Computed values

monoclinic TaLaO4, (100) surface | band alignment in G0W0 (on r2SCAN's bands) | surface ionization energy (G0W0) 7.31 eV | electron affinity χ of the lowest-energy surface from G_0W_0 1.83 eV